Simulation summary

| Compound | Symmetry | Theory | Remark | Result |
|---|---|---|---|---|
| PtIrNi2Si2 | #156 | AM05 | doubtful: it relaxed to a cell whose proportions differ from the given one's by over 8% | conventional cell volume (Z = 1) 76.20 Å³; volume per atom 12.70 Å³ |
| Hf2VF10 | #47 | r2SCAN+U | - | conventional cell volume 213.3 Å³; number of formula units Z 1; volume per atom 16.41 Å³ |
| La8AgIn2 | #71 | DFT (r2SCAN) | - | conventional cell volume (22 atoms) 711.7 Å³ |
| Pb4SnSe5 | #139 | GFN1-xTB (tight binding) | - | conventional cell volume 504.3 Å³; number of formula units Z 2 |
| Mg2ZnCd3O6 | Cm | DFT (PBE) | - | conventional cell volume (24 atoms) 347.3 Å³; volume per atom 14.47 Å³ |
| AuScO2 | #166 | DFT (r2SCAN) | - | conventional cell volume (hexagonal axes) 165.6 Å³; number of atoms in the cell 12; volume per atom 13.80 Å³ |
| CaB2O4(I) | - | r2SCAN+rVV10 | - | conventional cell volume 302.7 Å³; number of atoms in the cell 28; volume per atom 10.81 Å³ |
| Zr3AsN | #63 | DFT (r2SCAN) | - | conventional cell volume (20 atoms) 334.0 Å³; volume per atom 16.70 Å³ |
| Ag2SbSe3 | #12 | r2SCAN+rVV10 | - | conventional cell volume (24 atoms) 670.8 Å³ |
| FeHfCl6 | P-31c | r2SCAN+rVV10 | - | conventional cell volume 389.9 Å³; number of formula units Z 2 |
| Pd2Au3 | C2/m | DFT (PBEsol) | - | conventional cell volume 159.6 Å³; number of formula units Z 2 |
| AgNi2In | #194 | r2SCAN+rVV10 | - | conventional cell volume 119.1 Å³; number of formula units Z 2; volume per atom 14.88 Å³ |
| YPt2Ge2 | #129 | DFT (r2SCAN) | - | conventional cell volume 184.3 Å³; number of atoms in the cell 10; volume per atom 18.43 Å³ |
| Na2CaZnAs2 | Pmc21 | DFT (r2SCAN) | - | conventional cell volume (12 atoms) 262.9 Å³ |
| Sc5Ag4In | #123 | r2SCAN-L | - | conventional cell volume (10 atoms) 205.6 Å³ |
| bcc Ni | - | DFT (PBE) | - | conventional cell volume (2 atoms) 21.92 Å³ |